Simulation summary

According to r2SCAN+rVV10 with HSE06 band edges, a Pm substitutional on La in LaSb₃Te₆ (P2₁/m) (in the growth limit that most favours this defect) has a formation energy at the VBM for charge state 0 of -0.08 eV.